Computed values

* LiNiSn2O6 (C2/c): PBE+U unit cell volume (Z = 4) 510.0 Å³, volume per atom 12.75 Å³
* CoNiPtSi6 (Imm2, no. 44): PBEsol conventional cell volume 246.3 Å³, number of atoms in the cell 18, volume per atom 13.69 Å³
* AgK2P (Cmcm, no. 63): PBEsol conventional cell volume 438.3 Å³, number of atoms in the cell 16
* CoPdW (Cmcm, no. 63): PET-OMat-S (machine-learned potential) unit-cell volume 164.2 Å³, number of formula units Z 4
* chalcopyrite InLiS2: PET-OMat-S+D3(BJ) (machine-learned potential) unit cell volume (Z = 4) 354.2 Å³
* CrMg3NaO5 (C2/m, no. 12): r2SCAN+U cell volume 382.8 Å³, number of formula units Z 4, volume per atom 9.570 Å³
* AgKTe (P6_3/mmc, no. 194): HSE06 volume of the unit cell (6 atoms) 195.6 Å³
* CaFe8O16Zn3 (C2, no. 5): HSE06 unit cell volume 1231 Å³, number of formula units Z 4, volume per atom 10.99 Å³
* La2ZrTiGe2 (P-4m2): r2SCAN conventional cell volume 147.0 Å³, number of formula units Z 1
* rhombohedral AgO3Ta (R3c, no. 161): rev-vdW-DF2 cell volume (hexagonal axes, Z = 6) 366.3 Å³
* tetragonal PbTiO3 (P4mm): PET-OMat-S+D3(BJ) (machine-learned potential) cell volume V (5 atoms) 64.47 Å³
* Hf2ZrN (Cmmm): PBEsol volume of the unit cell (Z = 2) 137.3 Å³
* CHfNTa (P4/mmm, no. 123): PBEsol cell volume V 44.66 Å³, number of formula units Z 1, volume per atom 11.16 Å³
* GaO3Sc (Pm-3m, no. 221): optB88-vdW volume of the conventional unit cell (Z = 1) 54.32 Å³
* C2Nb3Sb2Ta (P3m1, no. 156): HSE12+SOC volume of the unit cell (8 atoms) 124.7 Å³
* C2HfMoW (R3m, no. 160): PBEsol unit cell volume (hexagonal axes, Z = 3) 185.9 Å³, volume per atom 12.39 Å³
* InAu2Sb (R-3m): PET-OMAD-S (machine-learned potential) unit-cell volume (hexagonal axes) 265.0 Å³, number of atoms in the cell 12, volume per atom 22.08 Å³
* monoclinic CuF2: r2SCAN+rVV10 unit cell volume 67.68 Å³, number of formula units Z 2, volume per atom 11.28 Å³
* As2CuF2GaLa4 (P6_3/mmc, no. 194): r2SCAN volume of the unit cell 472.4 Å³, number of formula units Z 2
* Al2MgS4 (R-3m, no. 166): r2SCAN+rVV10 cell volume (hexagonal axes) 430.9 Å³, number of formula units Z 3
* wurtzite CdS (P6_3mc, no. 186): PBE+D3(BJ) unit-cell volume 101.2 Å³, number of atoms in the cell 4
* VMoCo2 (Fm-3m): PBE volume of the unit cell (16 atoms) 206.7 Å³
* Ru5TiSi4 (P4/mmm): TM cell volume (Z = 1) 127.7 Å³, volume per atom 12.77 Å³
* Ti3Nb2Co (P4/mmm): r2SCAN volume of the unit cell 95.86 Å³, number of formula units Z 1